Calculated properties

DFT (PBEsol) gives Sn2SiGeSe6 [R3] a volume of the unit cell (hexagonal axes, 30 atoms) of 722.8 Å³ and a volume per atom of 24.09 Å³.
WC gives Au2GaAlSe4 [I-42m] a volume of the unit cell of 389.5 Å³ and a number of formula units Z of 2.
PET-OMAD-S (machine-learned potential) predicts that NbMoAs4 [P1] has a volume of the unit cell (6 atoms) of 102.9 Å³.
DFT (PBE) gives Al3PAsSb [Cm] a volume of the unit cell of 294.5 Å³, a number of atoms in the cell of 12 and a volume per atom of 24.54 Å³.
DFT (r2SCAN) predicts that Ag13Zn2 [C2/m] has a volume of the unit cell of 505.8 Å³ and a number of formula units Z of 2.
DFT-LDA gives C1b PtMnSb a volume of the unit cell (Z = 4) of 224.8 Å³.
DFT (PBEsol) predicts that MnCoGe [P63/mmc] has a volume of the unit cell of 70.77 Å³ and a number of atoms in the cell of 6.
DFT (PBEsol) predicts that Rb2SnCl4Br2 [I4/mmm] has a volume of the unit cell of 545.7 Å³ and a number of formula units Z of 2.
DFT (r2SCAN) predicts that CaIrFeGe2 [I-4m2] (remark: doubtful) has a volume of the unit cell of 176.6 Å³ and a number of formula units Z of 2.
GFN1-xTB (tight binding) predicts that As2ScB3N6 [P3m1] has a volume of the unit cell (12 atoms) of 121.7 Å³ and a volume per atom of 10.14 Å³.
r²SCANh gives CuGa5Se8 [P-42m] a volume of the unit cell (Z = 1) of 333.2 Å³.
SevenNet-0+D3(BJ) (machine-learned potential) gives RbNaF2 [R-3m] a volume of the unit cell (hexagonal axes) of 204.2 Å³ and a number of formula units Z of 3.